At the SevenNet-0 (machine-learned potential) level, SnSi2O6 [C2] shows a volume of the conventional unit cell of 270.0 Å³ and a number of formula units Z of 2.
According to r2SCAN, ScRh$_{2}$Cu intermetallic [Fm$\bar{3}$m, no. 225] has a volume of the conventional unit cell (Z = 4) of 231.0 Å³ and a volume per atom of 14.44 Å³.
At the rMS-RPBEl level, ScPt$_{2}$Zn intermetallic [Fmmm, no. 69] shows a volume of the conventional unit cell of 250.7 Å³, a number of atoms in the cell of 16 and a volume per atom of 15.67 Å³.
At the PET-OMat-S (machine-learned potential) level, Mo$_{4}$IrRhCo$_{2}$ intermetallic [P4/mmm, no. 123] shows a volume of the conventional unit cell of 111.4 Å³ and a number of atoms in the cell of 8.
According to r2SCAN, calcium iridium gallium germanide (CaIr$_{3}$GaGe) [P$\bar{6}$m2, no. 187] has a volume of the conventional unit cell of 103.3 Å³, a number of formula units Z of 1 and a volume per atom of 17.22 Å³.
At the PBEsol level, molybdenum tungsten oxide (Mo$_{2}$WO$_{9}$) [P$\bar{3}$m1, no. 164] shows a volume of the conventional unit cell (Z = 1) of 163.6 Å³.
At the r2SCAN+rVV10 level, ytterbium cadmium selenide (Yb$_{2}$CdSe$_{4}$) [Fd$\bar{3}$m, no. 227] shows a volume of the conventional unit cell of 1548 Å³ and a number of atoms in the cell of 56.
At the r2SCAN level, Zr8Co2CuNi [P422] shows a volume of the conventional unit cell (12 atoms) of 220.7 Å³.
According to r2SCAN, CaMn2P2 [I4/mmm] has a volume of the conventional unit cell of 182.8 Å³ and a number of atoms in the cell of 10.
At the r2SCAN level, LuNi$_{2}$ Laves phase [Fd$\bar{3}$m, no. 227] shows a volume of the conventional unit cell (24 atoms) of 343.2 Å³.
At the r2SCAN-L level, Pd3In [Pm-3m] shows a volume of the conventional unit cell of 65.50 Å³, a number of formula units Z of 1 and a volume per atom of 16.37 Å³.
At the PBEsol level, Au6Cu5 [Immm] shows a volume of the conventional unit cell (Z = 2) of 329.0 Å³.
According to MACE-MPA-0 (machine-learned potential), Mg$_{4}$In$_{3}$ intermetallic [Immm, no. 71] has a volume of the conventional unit cell of 328.8 Å³ and a number of formula units Z of 2.
According to r2SCAN, tin lead silicide (Sn$_{2}$PbSi$_{5}$) [Cmm2, no. 35] has a volume of the conventional unit cell (Z = 2) of 409.2 Å³.
According to r2SCAN, AuLi3Te2 [Pn-3m, #224] has a volume of the conventional unit cell (12 atoms) of 279.2 Å³.
According to r2SCAN, molybdenum germanide (Mo$_{5}$Ge$_{3}$) [P6$_{3}$/mcm, no. 193] has a volume of the conventional unit cell (16 atoms) of 243.5 Å³.
According to r2SCAN, MoO2F2 [P-3] has a volume of the conventional unit cell of 475.5 Å³, a number of formula units Z of 6 and a volume per atom of 15.85 Å³.
According to EAM (force field), CoPd2Ni [P4/mmm] has a volume of the conventional unit cell (4 atoms) of 52.61 Å³.
According to r2SCAN, Ta$_{3}$Nb$_{4}$W$_{4}$ intermetallic [C2/m, no. 12] has a volume of the conventional unit cell of 376.0 Å³ and a number of atoms in the cell of 22.
At the HSE06+D3 level, zirconium trichloride [P6$_{3}$/mcm, no. 193] shows a volume of the conventional unit cell (Z = 2) of 204.9 Å³.
At the vdW-DF2 level, manganese metagermanate ilmenite shows a volume of the conventional unit cell (hexagonal axes) of 340.2 Å³ and a number of atoms in the cell of 30.
According to r2SCAN+rVV10, BaCu intermetallic [Cmcm, no. 63] has a volume of the conventional unit cell of 260.0 Å³ and a number of formula units Z of 4.
At the LDA level, MgPb3S4 [Pm-3m] shows a volume of the conventional unit cell (8 atoms) of 184.8 Å³ and a volume per atom of 23.10 Å³.
According to PET-MAD-S 1.6+D3(BJ) (machine-learned potential), SrRu2O6 [P-31m] has a volume of the conventional unit cell (9 atoms) of 120.8 Å³.